First-principles data

## Sr4TaO6 (I4/mcm)
r2SCAN, for the best-conducting or the mean polarisation results
energy of the lowest-lying plasmon mode for the most conducting or the mean polarization: 1.54 eV